compound; symmetry; functional; remark; result
glassy Hf₀.₆₄Al₀.₂₉Zr₀.₀₇O₁.₈₅₅; -; r2SCAN+rVV10; a learned potential made the glass; "volumetric mass density 7.759 g/cm³; E-modulus 155.998 GPa; average cation coordination number 5.899; average bond length d_avg 2.041 angstrom; energy of formation -3.591 eV per atom"
La1 Na1 Sn1; #194; r²SCAN; -; "ρ_calc 5.07 g/cm³; formation energy ΔEcp relative to the most competing phases -43 meV/atom; cohesive energy of the solid 3.43 eV per atom; total DOS at the Fermi energy 0.09 per eV per atom"
Bi2 Sb2 Te3; #166; r2SCAN+rVV10; -; "ρ_calc 7.42 g/cm³; formation energy ΔEcp relative to the most competing phases 95 meV/atom; cohesive energy of the solid 2.70 eV per atom; total DOS at the Fermi energy 0.04 per eV per atom"
Rb1 Te2 Ti1; #12; r²SCAN; -; "ρ_calc 3.92 g/cm³; formation energy ΔEcp relative to the most competing phases 9 meV/atom; cohesive energy of the solid 3.55 eV per atom"
Cs4Cu4MgCoAlF24; P2/m; r2SCAN+U; -; "ρ_calc 4.21 g/cm³; formation energy ΔEcp relative to the most competing phases 33 meV/atom"
glassy Al₀.₄₇Hf₀.₂₇Y₀.₂Sc₀.₀₆O₁.₆₃₅; -; r2SCAN+rVV10; a learned potential made the glass; "volumetric mass density 5.581 g/cm³; E-modulus 140.656 GPa; average cation coordination number 5.474; average bond length d_avg 2.039 angstrom; energy of formation -3.541 eV per atom"
Co1 Cr1; #123; r²SCAN; -; ρ_calc 7.76 g/cm³
Ta4 Te10 Zr1; #160; r2SCAN+rVV10; -; "ρ_calc 8.261 g/cm³; mean nearest-neighbour distance 2.817 angstrom; a-axis lattice constant 3.733 angstrom; length of lattice vector c 104.5 angstrom; avg. NN distance at the Zr site (6 neighbors) 2.876 angstrom"
Ag1 As1 Li2; #194; r²SCAN; -; "ρ_calc 4.793 g/cm³; mean nearest-neighbour distance 2.596 angstrom; a-axis lattice constant 4.482 angstrom; length of lattice vector c 7.834 angstrom; avg. NN distance at the Ag site (3 neighbors) 2.588 angstrom"
Al3GaSe6; Cm; HSE06; -; "ρ_calc 3.701 g/cm³; mean nearest-neighbour distance 2.372 angstrom; a-axis lattice constant 13.18 angstrom; b-axis length 7.085 angstrom; length of lattice vector c 7.109 angstrom; β (conventional cell) 122.4 °"
a-Co₀.₅₆Fe₀.₂₂Nb₀.₁₇B₀.₀₅; -; r²SCAN; a learned potential made the glass; "volumetric mass density 8.489 g/cm³; mean coordination number (MCN) 12.473; average bond length d_avg 2.581 angstrom; energy of formation 0.052 eV per atom"
glassy Al₀.₆₆Lu₀.₂La₀.₁₄O₁.₅; -; r2SCAN+rVV10; a learned potential made the glass; "volumetric mass density 5.017 g/cm³; E-modulus 110 GPa; average cation coordination number 5.04; average bond length d_avg 2.045 angstrom; energy of formation -3.42 eV per atom"